compound  space group  method  result
In3Al2SbTe6  C2/m  r2SCAN  volume of the conventional unit cell (24 atoms) 718.5 Å³
La2CoSb3  P-1  r2SCAN+rVV10  cell volume (72 atoms) 2036 Å³
KNb3S6  P21/m  r2SCAN  volume of the conventional unit cell (Z = 4) 966.0 Å³; volume per atom 24.15 Å³
LiCa6Cu5BiP5  P-62m  r2SCANh  unit cell volume (18 atoms) 353.9 Å³
HfAgGa  P-6m2  PBEsol+SOC  cell volume V (3 atoms) 52.11 Å³; volume per atom 17.37 Å³
Cd3Hg2Te5  I-4m2  PBEsol0+SOC  volume of the unit cell 674.2 Å³; number of atoms in the cell 20
ScGeS  P4/nmm  PBEsol  conventional cell volume 105.4 Å³; number of atoms in the cell 6
CuBrCl8  P1  PBE  volume of the unit cell (Z = 1) 388.1 Å³; volume per atom 38.81 Å³
Mg8Sn  I4/mmm  r2SCAN  unit cell volume (18 atoms) 406.3 Å³
iridium monoboride (IrB)  Pnma  TM  cell volume (8 atoms) 86.45 Å³
NbZrO4  Pc  MACE-MPA-0 (machine-learned potential)  volume of the unit cell 140.6 Å³; number of formula units Z 2
CdHg2In3Sb3O3  Cm  MACE-MPA-0 (machine-learned potential)  unit cell volume (24 atoms) 723.4 Å³
ZnScAsSe  R3m  optB88-vdW  unit cell volume (hexagonal axes) 313.1 Å³; number of atoms in the cell 12
CaF2-type nickel disilicide  -  LDA  conventional cell volume (Z = 4) 153.7 Å³
CsKLaBiSe4  P2/m  HSE06  unit cell volume 270.6 Å³; number of atoms in the cell 8
Ni3Al4  C2/m  PBE  unit cell volume (14 atoms) 202.6 Å³; volume per atom 14.47 Å³
SnSi23O48  Cmmm  r2SCAN0  conventional cell volume 1122 Å³; number of formula units Z 2
ludwigite-type Cu2CoO2(BO3)  -  r2SCAN+U  unit cell volume (Z = 4) 331.6 Å³
MgAl2SeS3  Cm  LDA  unit-cell volume 302.8 Å³; number of formula units Z 2; volume per atom 21.63 Å³
Na3AgBr3I  Cm  HSE06  unit cell volume 581.3 Å³; number of formula units Z 2
CoPdAs  Pnma  PET-OMat-S (machine-learned potential)  cell volume (Z = 4) 165.4 Å³
CuSi  Immm  HSE06  cell volume V (8 atoms) 113.0 Å³
BaZnGe3  Pnma  r2SCAN  unit-cell volume (20 atoms) 472.4 Å³
PtNiCuAl  Pmmm  PBEsol  volume of the unit cell 49.85 Å³; number of formula units Z 1; volume per atom 12.46 Å³
Ti3Mo5  C2/m  PBEsol  cell volume V 245.3 Å³; number of atoms in the cell 16
PdGa2S4  I4/m  r2SCAN+rVV10  unit cell volume (Z = 2) 286.3 Å³; volume per atom 20.45 Å³
gallium antimonide (GaSb)  P42/mnm  AM05  conventional cell volume 243.9 Å³; number of atoms in the cell 8; volume per atom 30.48 Å³
zinc-blende InP  F-43m  r2SCAN  unit cell volume (Z = 4) 206.2 Å³
NbCo3Al2  P4/mmm  MACE-MPA-0 (machine-learned potential)  cell volume V (Z = 1) 75.53 Å³
LuAuGe  P63mc  PBE  conventional cell volume 122.8 Å³; number of formula units Z 2
V4CN3  Pm-3m  PBE  unit cell volume 70.35 Å³; number of atoms in the cell 8; volume per atom 8.794 Å³
LaCeIr2Ga6  Amm2  PET-OMat-S (machine-learned potential)  volume of the unit cell 398.9 Å³; number of atoms in the cell 20